L21 YCu2In
functional: PBE+U
volume of the conventional unit cell (16 atoms): 295.2 Å³

Y3LuCo4C4 in I-42m, no. 121
functional: BEEF-vdW
conventional cell volume: 359.8 Å³
number of formula units Z: 2
volume per atom: 14.99 Å³